Simulation summary

Compound & Symmetry & Method & Remark & Result \\
\hline
rhombohedral potassium thallium chromium bromide (KTl2CrBr6) & #148 & r²SCAN+U+rVV10 & - & net magnetic moment 3.0 μB/formula unit \\
Ti6AuIn & Pm-3 & GGA-PBEsol & - & magnetic moment 0.00 μB/formula unit \\
cubic lithium platinum antimonide (Li2PtSb) & #216 & r²SCAN+rVV10 & - & total magnetic moment 0.00 μB per formula unit \\
trigonal CS2O3F2 & #152 & r²SCAN+D4 & - & net magnetic moment 0.00 μB per formula unit \\
hexagonal hafnium manganese gallium germanide (HfMn6GaGe5) & #183 & r²SCAN & - & net magnetisation 0.00 μB per formula unit \\
AgScO2 & P63/mmc & r²SCAN & - & total magnetic moment per formula unit 0.00 μB \\
monoclinic cobalt iridium boride (Co32IrB31) & #8 & r²SCAN & the magnetic order is undecided & magnetic moment 0.73 μB/formula unit \\
Ba2CoAgN2 & Pmmm & HSE & - & magnetic moment per formula unit 0.00 μB \\
monoclinic indium carbide (In2C) & #3 & r²SCAN & - & total spin moment 0.00 μB/formula unit \\
monoclinic tantalum vanadium nitride (Ta2VN5) & #6 & r²SCAN & - & total magnetic moment 0.00 μB/formula unit \\
tetragonal intermetallic VPd5Cu4 & #123 & DFT-LDA & another spin order may be lower & net moment 1.45 μB/formula unit \\
ZnBeTe2 & I-42d & r²SCAN+rVV10 & - & magnetic moment 0.00 μB per formula unit \\
cubic strontium lanthanum bismuth telluride (SrLaBiTe) & #216 & r²SCAN+rVV10 & - & net moment per formula unit 0.00 μB \\
hexagonal AlSr2SiC6 & #187 & GGA-PBEsol & - & total spin moment per formula unit 0.00 μB \\
orthorhombic intermetallic VNiAl & #63 & r²SCAN & - & net magnetic moment 0.00 μB per formula unit \\
orthorhombic ZrGe2TeF6 & #38 & r²SCAN+D4 & - & total magnetic moment 0.00 μB/formula unit \\
tetragonal intermetallic CeAl4 & #139 & r²SCAN & - & total spin moment per formula unit 0.93 μB \\
tetragonal barium gallium oxide (Ba6Ga2O9) & #87 & r²SCAN & - & total magnetic moment 0.00 μB per formula unit \\
trigonal silver manganese titanium selenide (Ag2Mn2TiSe6) & #162 & GGA-PBEsol & another spin order may be lower & magnetic moment 7.51 μB/formula unit \\
monoclinic sodium cadmium osmium oxide (Na2Cd2OsO6) & #12 & r²SCAN & - & total magnetic moment per formula unit 0.00 μB \\
rhombohedral aluminum hafnium nitride (Al2Hf5N3) & #166 & r²SCAN & - & net magnetic moment 0.00 μB/formula unit \\
monoclinic cesium nickel arsenide (Cs2NiAs2) & #14 & r²SCAN & - & net magnetisation 0.33 μB per formula unit \\
BeGa2GeN4 & Pmn21 & r²SCAN & - & magnetic moment 0.00 μB per formula unit \\
hexagonal intermetallic CoPt & #194 & r²SCAN & - & net magnetisation per formula unit 2.3 μB \\
TlLaO2 & Fd-3m & r²SCAN & - & net magnetic moment 0.00 μB/formula unit \\
Mo6CoIr & Pm-3 & GGA-PBE & another spin order may be lower & total spin moment 1.90 μB/formula unit \\
Hg2Ni3F15 & P1 & r²SCAN+U & - & magnetic moment 3.0 μB per formula unit \\
tetragonal copper mercury aluminum selenide (CuHg2AlSe4) & #82 & r²SCAN & - & net moment 0.00 μB/formula unit \\
monoclinic Na2S2O5 & #11 & r²SCAN & - & magnetic moment per formula unit 0.00 μB \\
cubic intermetallic PaPt2Sn & #225 & r²SCAN & the magnetic order is undecided & total magnetic moment per formula unit 0.39 μB \\
tetragonal manganese palladium phosphide (MnPd7P2) & #139 & r²SCAN & - & net magnetic moment 4.67 μB/formula unit \\
MgHgZn2S4 & I-42m & HSE & - & magnetic moment per formula unit 0.00 μB \\